Computed values

DFT-r2SCAN run on Mg2Cu6Ga5 in No. 200 finished: E_above_hull = 0.0 meV atom⁻¹, atomisation energy per atom = 3.34 eV/atom, density of states at the Fermi level = 0.24 per eV per atom, unenhanced Sommerfeld coefficient γ = 7.5 mJ/(mol K²), crystal density = 7.03 g cm⁻³